First-principles data

Sc2GaP (space group Cmcm), -0.5% biaxial strain in the (001) plane
functional: MACE-MPA-0 (machine-learned potential)
lowest optical phonon at the zone centre (negative if imaginary): 79.47 cm⁻¹

C4H5N3Se (space group P-1), at 3 GPa
functional: PET-OMat-S+D3(BJ) (machine-learned potential)
lowest optical phonon at the zone centre (negative if imaginary): 63.97 cm⁻¹

tetragonal LiCaBN2 (space group I-4m2)
functional: N12
lowest optical phonon at the zone centre (negative if imaginary): 104.4 cm⁻¹
mean electronic relative permittivity: 3.100
long-wavelength refractive index (mean over directions): 1.761
birefringence (extraordinary less ordinary index): 0.195

monoclinic ordered Rb0.5K0.5TlCu2Te2 (space group C2/m)
functional: SevenNet-l3i5 (machine-learned potential)
lowest optical phonon at the zone centre (negative if imaginary): 20.95 cm⁻¹